Computed values

Co4AlSi3 (space group Im-3m, No. 229)
functional: hybrid DFT (HSE06)
N(E) within ~0.4 eV of EF: 0.117 states/eV per atom
spin polarization near the Fermi level: 39.41 %
Hill-averaged shear modulus GH: 114.8 GPa
Hill Young's modulus EH: 295.6 GPa
ω_max(Γ) of the simulation cell: 410.1 1/cm
max. atomic spin moment ms: 1.015 Bohr magnetons

Ti2ON (space group P-62m, No. 189), superlattice with 1/1 periodicity
functional: DFT (PBEsol)
N(E) within ~0.4 eV of EF: 0.537 states/eV per atom

Mg2CrMoN4 (space group P-6m2), 1 + 1 superlattice
functional: SCAN
N(E) within ~0.4 eV of EF: 0.081 states/eV per atom

TiVGe (space group P4/nmm), As substituting for Ge, 1 in 8
functional: DFT (PBEsol)
N(E) within ~0.4 eV of EF: 0.578 states/eV per atom

Cu3Se2 (space group R32, No. 155)
functional: AM05
N(E) within ~0.4 eV of EF: 0.670 states/eV per atom

Zr2Ni2Si3 (space group P2_1/m, No. 11), Ti atom occupying a Zr lattice site (9-fold site), 1 in every 8 substituted
functional: DFT (PBEsol)
N(E) within ~0.4 eV of EF: 0.489 states/eV per atom

Zr2Ti5C3N4 (space group R3m, No. 160), (0001) biaxial strain, ε = +1.2%
functional: DFT (r2SCAN)
N(E) within ~0.4 eV of EF: 0.314 states/eV per atom
strain energy: 4.900 meV/atom
avg. in-plane stress (+ = tension): 6.314 GPa

1T-NbTe2, Sn atom occupying a Te lattice site, 12.5% Sn-doped
functional: HSE06+D3(BJ)
N(E) within ~0.4 eV of EF: 0.510 states/eV per atom

Hf3Ir2PdZnIn2 (space group Amm2, No. 38)
functional: MS2
N(E) within ~0.4 eV of EF: 0.480 states/eV per atom

Ca2Pt5AuAl4 (space group Cmmm, No. 65), +1.5% strain applied along the [001] axis
functional: r2SCAN-L
remark: doubtful
N(E) within ~0.4 eV of EF: 0.318 states/eV per atom
strain energy: 2.660 meV/atom

TiWMoAl (space group F-43m)
functional: MVS
N(E) within ~0.4 eV of EF: 0.832 states/eV per atom

Ga6PSb5 (space group Pmmm, No. 47)
functional: LDA (VWN)
N(E) within ~0.4 eV of EF: 0.487 states/eV per atom

Ir5Ge7 (space group I4mm, No. 107), Ru atom occupying an Ir lattice site (5-fold site), 1 in every 15 substituted
functional: DFT (LDA)
N(E) within ~0.4 eV of EF: 0.410 states/eV per atom

Sr2MgCu3As4 (space group P-4m2, No. 115)
functional: MS1
N(E) within ~0.4 eV of EF: 0.158 states/eV per atom

Fe2Pt5Ni3 (space group P4/mmm), Cu substituting for Ni (site 1 of 2), 16.7% Cu
functional: DFT (r2SCAN)
N(E) within ~0.4 eV of EF: 0.860 states/eV per atom
spin polarization near the Fermi level: -58.61 %
M_tot per cell: 20.9 Bohr magnetons
max. atomic spin moment ms: 3.311 Bohr magnetons

BaPd2Al9 (space group P6/mmm, No. 191), neutral Al antisite on the Pd site, supercell size: 24 atoms
functional: TM
N(E) within ~0.4 eV of EF: 0.415 states/eV per atom

SnGe11 (space group C222, No. 21), -1.5% biaxial strain in (010), no Poisson relaxation
functional: GFN1-xTB (tight binding)
N(E) within ~0.4 eV of EF: 0.067 states/eV per atom
strain energy: 5.809 meV/atom
avg. in-plane stress (+ = tension): -2.559 GPa

Zr2TaC2 (space group C2/c, No. 15), neutral missing Zr atom (site 2 of 2), supercell size: 30 atoms
functional: DFT (r2SCAN)
N(E) within ~0.4 eV of EF: 0.406 states/eV per atom

SrSn4 (space group C2/c)
functional: HISS
N(E) within ~0.4 eV of EF: 0.395 states/eV per atom

LaYCo2 (space group Amm2), neutral Co-on-Y antisite, 28-atom cell
functional: hybrid DFT (HSE06)
N(E) within ~0.4 eV of EF: 0.548 states/eV per atom
spin polarization near the Fermi level: -8.11 %
M_tot per cell: 14.91 Bohr magnetons
max. atomic spin moment ms: 2.241 Bohr magnetons

Ru4ZrGe3 (space group Im-3m, No. 229)
functional: rev-vdW-DF2
N(E) within ~0.4 eV of EF: 0.374 states/eV per atom
ΔE_mix vs. Pm-3m RuGe and Pm-3m RuZr: -32.95 meV/atom

Zr4NbNi5Sn5 (space group R3m), Cd substituting for Sn (site 5 of 5), 1 in 15
functional: rev-vdW-DF2
N(E) within ~0.4 eV of EF: 0.277 states/eV per atom

Fe3Si (space group Fm-3m, No. 225)
functional: DFT (r2SCAN)
N(E) within ~0.4 eV of EF: 0.676 states/eV per atom
spin polarization near the Fermi level: -46.57 %
max. atomic spin moment ms: 2.713 Bohr magnetons
measured: ordered moment 2.15 μB (Cu2MnAl type, for Fe, Fe II site)

AgAuAl2 (space group P4mm, No. 99)
functional: optB88-vdW
N(E) within ~0.4 eV of EF: 0.271 states/eV per atom